Computed values

(001) Ba2AgMoO6 surface (#12), terminated by a half layer of Ag, with O beneath | r²SCAN | tensile surface stress averaged over directions: 0.3 N/m